HSE06 run on orthorhombic MgO3V (Cmcm), -1% uniaxial strain along [001] (remark: without LO-TO splitting) finished: top zone-centre optical mode = 1020 cm^-1
r²SCAN+rVV10 run on Mg5Te4S (I-4m2) (remark: without LO-TO splitting) finished: top zone-centre optical mode = 318 cm^-1
r2SCAN run on SrCuScSe3 (Cmcm) (remark: without LO-TO splitting) finished: top zone-centre optical mode = 251 cm^-1
r2SCAN run on trigonal CGe3Sn4 (P3m1) (remark: without LO-TO splitting) finished: top zone-centre optical mode = 534 cm^-1
r²SCAN+D3(BJ) run on InHBrI (R3m), on the lattice of YHBrI (remark: without LO-TO splitting) finished: top zone-centre optical mode = 901 cm^-1
r²SCAN+U run on monoclinic Bi2CoMnO6 (C2/c) (remark: without LO-TO splitting) finished: top zone-centre optical mode = 626 cm^-1
r²SCAN+rVV10 run on orthorhombic O5TiY2 (Pnma) (remark: without LO-TO splitting) finished: top zone-centre optical mode = 865 cm^-1
PET-OMat-S (machine-learned potential) run on cubic GaNbPt (F-43m) (remark: without LO-TO splitting) finished: top zone-centre optical mode = 208 cm^-1